Computed values

Ca2PdCl8 (C2/m) by r2SCAN+rVV10 => volume of the unit cell (22 atoms) 570.5 Å³, volume per atom 25.93 Å³
CGe8Si3 (P3m1) by PET-OMAD-S (machine-learned potential) => volume of the conventional unit cell 239.9 Å³, number of formula units Z 1
KMgAs (P4/nmm) by PBE => volume of the conventional unit cell (6 atoms) 164.8 Å³
Tl2CeP2S7 (P21/c) by r²SCAN => cell volume V 1266 Å³, number of atoms in the cell 48, volume per atom 26.38 Å³
ZnNiSb2S5 (Pm) by r2SCAN+rVV10 => volume of the unit cell (Z = 1) 211.0 Å³
K4OBrI (I4mm) by r²SCAN => volume of the unit cell 463.1 Å³, number of atoms in the cell 14
Sr2IrZn (Cm) by HSE06 => volume of the unit cell (8 atoms) 265.3 Å³, volume per atom 33.17 Å³
LiScAl2 (F-43m) by r²SCAN => unit cell volume 270.6 Å³, number of formula units Z 4, volume per atom 16.91 Å³
ZrSiC2 (R3m) by r²SCAN => volume of the conventional unit cell (hexagonal axes) 640.3 Å³, number of atoms in the cell 48, volume per atom 13.34 Å³
Ba2Mn2Fe7GaO16 (P2) by r2SCAN+U => volume of the unit cell 727.4 Å³, number of formula units Z 2
Mg15BeGe16Sb31P (P1) by HSEsol => unit-cell volume (64 atoms) 1910 Å³
CuSi2BS6 (I-42d) by r²SCAN => conventional cell volume (Z = 4) 728.0 Å³
Ca2Ag5Al2 (P4/mmm) by r²SCAN => volume of the unit cell 186.8 Å³, number of atoms in the cell 9, volume per atom 20.76 Å³
LiMo2S4F (R-3m) by r²SCAN => unit-cell volume (hexagonal axes, Z = 6) 820.3 Å³
CaNiSn2 (P21/m) by r²SCAN => volume of the unit cell (8 atoms) 183.4 Å³, volume per atom 22.92 Å³
Pt (Im-3m) by GFN1-xTB (tight binding) => volume of the unit cell (2 atoms) 34.39 Å³